First-principles data

[r2SCAN] MgPtSc2O6 (magnesium platinum scandium oxide) (R-3), at 300 kelvin: Λ_median of heat-carrying phonons = 52 nm, median group velocity v_g of the heat carriers = 3.5 km/s, median phonon scattering time for heat-carrying modes = 14 ps
[MACE-MPA-0 (machine-learned potential)] 4H-GeC (P63mc), neutral Ge vacancy (site 1 of 2), 32-atom cell, Ge-rich: formation enthalpy = 4.86 eV
[HSE06 + SOC] InAs/Zn0.4375Cd0.5625S0.3125Te0.6875 heterojunction, coherently strained to (110)-oriented GaSb: VBO (InAs − Zn0.4375Cd0.5625S0.3125Te0.6875) = 0.304 eV, calculated band gap E_g of InAs = 0.253 eV, calculated band gap E_g of Zn0.4375Cd0.5625S0.3125Te0.6875 = 1.356 eV
[AK13] LiO2Cl (Cmcm): average ε_∞ = 2.314, polarization-averaged long-wavelength refractive index = 1.521
[r²SCAN+rVV10] YbMg2Bi2 intermetallic (P-3m1), (10-11) surface, top layer Mg, then Bi: surface relaxation Δz of the outer Mg atoms (relative to the slab center, outward positive) = -0.34 Å
[HSE06 + SOC] InGaN (In content 6.25%)/In0.1875Al0.125Ga0.6875N heterojunction, coherently strained to (0001)-oriented GaN: CBO (In0.1875Al0.125Ga0.6875N − In0.0625Ga0.9375N) = -0.172 eV, calculated band gap E_g of In0.0625Ga0.9375N = 2.962 eV, calculated band gap E_g of In0.1875Al0.125Ga0.6875N = 2.760 eV
[HSE06] AlPSe4 (I222): calculated smallest direct gap = 2.40 eV, calculated E_gap with SO coupling = 2.20 eV
[PBEsol] Fe3Co4Al intermetallic (P4/mmm): electron-phonon resistivity at 300 K = 4.3 μΩ cm